Computed values

r2SCAN meta-GGA gives monoclinic ordered Mg0.7Zn0.3 [C2/m] an unscreened plasma frequency of 6.85 eV, a square root of the mean-square Fermi velocity of 10.2 ×10⁵ m/s, an interconnect figure of merit ρλ of 11.2 ×10⁻¹⁶ Ω m², a min. plasma freq. of 6.51 eV, an ωp,max of 7.07 eV and a best-axis ρλ of 10.6 ×10⁻¹⁶ Ω m².

r2SCAN+rVV10 predicts that CdIn2GeAs4 [I-42m] has a second-order elastic constant C11 of 89.4 GPa, a second-order elastic constant C12 of 48.0 GPa, a second-order elastic constant C13 of 49.7 GPa, a second-order elastic constant C33 of 83.6 GPa, a second-order elastic constant C44 of 40.5 GPa and a second-order elastic constant C66 of 38.6 GPa.

r2SCAN+rVV10 gives orthorhombic ordered NiSeBr0.5Cl0.5 [Pmm2] (remark: has imaginary modes; without LO-TO splitting) a highest Γ-point phonon frequency of 326 cm^-1.

TM gives rhombohedral Mg2O6ScV [R3] (remark: doubtful) a harmonic mean of the directional hole effective masses of 3.344 m0.

PET-OMat-S (machine-learned potential) gives orthorhombic BiLa2Te2Y [Imm2] (+2.4% [001] uniaxial strain) an E_strained − E_unstrained of 2.385 meV/atom and a uniaxial tensile stress (negative in compression) of 1.015 GPa.

r2SCAN meta-GGA gives the dilute limit of As doping in hexagonal Ge6Mn6Zr [P6/mmm] (remark: it replaces Ge) a solution energy at the solubility limit of 0.59 eV, a volume change of 1.4 Å³ per solute atom and a solute magnetic moment of 0.1 μ_B.

r2SCAN meta-GGA predicts that tetragonal CrTiW [I4mm] has a partial DOS of Ti 3d states at EF per eV and Ti atom of 0.75, a partial DOS of W 5d states at EF per eV and W atom of 0.60 and a partial DOS of Cr 3d states at EF per eV and Cr atom of 1.08.

r2SCAN meta-GGA predicts that monoclinic PS5Sc5 [C2/m] has a L* value of 49, a colour parameter a* of -3, a CIELAB yellow-blue coordinate b* of -12 and a CIE 1976 a,b chroma of 13.

r2SCAN meta-GGA predicts that titanium on the hafnium site complexed with a vacant silicon site (Ti_Hf–Va_Si) in tetragonal HfSiO4 (hafnium orthosilicate) [I41/amd] (remark: Ti_Hf–v_Si(-4) may not be converged; Ti_Hf–v_Si can rearrange into a lower defect; v_Si(-4) may not be converged; v_Si can rearrange into a lower defect) has an Eb (positive = bound) for (Ti_Hf-Va_Si)^4- from Ti_Hf^0 + Va_Si^4- of 1.11 eV.

r2SCAN meta-GGA gives tetragonal Ni2PtSi2 [P4/mbm] a second-order elastic constant C11 of 343 GPa, a second-order elastic constant C12 of 167 GPa, a second-order elastic constant C13 of 176 GPa, a second-order elastic constant C33 of 222 GPa, a second-order elastic constant C44 of 50.9 GPa and a second-order elastic constant C66 of 95.9 GPa.

r2SCAN meta-GGA gives a (110) slab of cubic PtSbSe [P213] (outermost layer Se, subsurface Pt2SbSe) a perpendicular relaxation of the outermost selenium atoms away from the slab's central plane of -0.26 Å.

r2SCAN+SOC gives CB electrons in orthorhombic TaO(PO4) (tantalum oxide phosphate) [Pnma] a maximum power factor divided by relaxation time at 300 K of 23 ×10¹⁰ W/(m K² s), a maximum power factor divided by relaxation time at 600 K of 36 ×10¹⁰ W/(m K² s) and a maximum power factor divided by relaxation time at 900 K of 41 ×10¹⁰ W/(m K² s).

r2SCAN shifted to the HSE06 gap gives orthorhombic AlCsF6Hg [Imma] a refractive index at 589 nm for light polarized along a of 1.55, a refractive index n along [010] at λ = 589 nm of 1.54 and a refractive index along the c axis at 589 nm of 1.53.

HSE06 hybrid DFT gives tetragonal GaNaTe2 [I4/mcm] (carriers: holes) a hole effective mass along the lightest direction (HSE06, no SOC) of 0.42 m0, a HSE06 hole effective mass along the heaviest direction without SOC of 0.99 m0, an assured valence-band density of states effective mass at the HSE06 level without spin–orbit interaction of 1.44 m0, a Nv*K* for holes (HSE06 without SOC) of 4.7, an assured hole complexity factor calculated with the HSE06 hybrid functional neglecting spin–orbit coupling of 4.7 and a non-SOC HSE06 minimum direct energy separation between VB and VB−1 near the valence band top of 0.24 eV.

r2SCAN meta-GGA predicts that rhombohedral Pd2Y4Zn [R-3m] has an interband contribution to ε2 at 3 eV of 4.9 and an interband contribution to ε2 at 5 eV of 6.7.

r2SCAN+rVV10 gives monoclinic HgI2O2Pb2 [C2/m] an E_above_hull of 0.0 meV/atom, a cohesive energy of 3.13 eV per atom, a mass per unit volume of 8.34 g/cm3 and a heat of formation with spin-orbit effects included of -0.823 eV per atom.